Calculated properties

alpha-MnTe (space group P63/mmc)
functional: GGA-PBE
volume of the unit cell: 93.04 Å³
number of atoms in the cell: 4
volume per atom: 23.26 Å³

tetragonal HCl (space group I4mm)
functional: PET-MAD-S 1.6+D3(BJ) (machine-learned potential)
volume of the unit cell (Z = 2): 73.78 Å³
volume per atom: 18.44 Å³

orthorhombic ordered YAs0.75Sb0.25 (space group Cmmm)
functional: DFT-LDA
volume of the unit cell (16 atoms): 388.5 Å³

trigonal Hg4SSeTe2 (space group P3m1)
functional: MACE-MPA-0 (machine-learned potential)
volume of the unit cell: 528.7 Å³
number of formula units Z: 2

monoclinic IF5 (space group Cm)
functional: vdW-DF-cx
volume of the unit cell: 210.1 Å³
number of atoms in the cell: 12

trigonal Sn2TiS3Se3 (space group P3m1)
functional: optB88-vdW
volume of the unit cell (Z = 1): 216.7 Å³

monoclinic Ni4AuAgIn6 (space group P2/m)
functional: PET-OMat-S (machine-learned potential)
volume of the unit cell: 233.4 Å³
number of formula units Z: 1

LaPtGa (space group Pnma)
functional: r2SCAN+rVV10
volume of the unit cell: 255.5 Å³
number of atoms in the cell: 12

tetragonal Mo2Ge (space group I4/mmm)
functional: PET-MAD-S 1.6 (machine-learned potential)
volume of the unit cell: 91.12 Å³
number of atoms in the cell: 6
volume per atom: 15.19 Å³

V2Mo2O11 (space group P1)
functional: r2SCAN+rVV10
volume of the unit cell: 197.8 Å³
number of atoms in the cell: 15

D022 TiAl3
functional: r²SCAN
volume of the unit cell: 125.2 Å³
number of formula units Z: 2

orthorhombic La2TiSeS4 (space group Pnma)
functional: r2SCAN+rVV10
volume of the unit cell (32 atoms): 689.9 Å³

cubic Cs2PoCl6 (space group Fm-3m)
functional: r2SCAN+rVV10
volume of the unit cell (36 atoms): 1143 Å³
volume per atom: 31.75 Å³

orthorhombic InAlN2 (space group Pmn21)
functional: DFT-LDA
volume of the unit cell: 99.95 Å³
number of formula units Z: 2

orthorhombic Cs2TeS2 (space group Cmc21)
functional: PET-OMat-S (machine-learned potential)
volume of the unit cell (20 atoms): 780.1 Å³
volume per atom: 39.00 Å³

triclinic KAuS2O8 (space group P-1)
functional: MACE-MPA-0 (machine-learned potential)
volume of the unit cell: 193.1 Å³
number of formula units Z: 1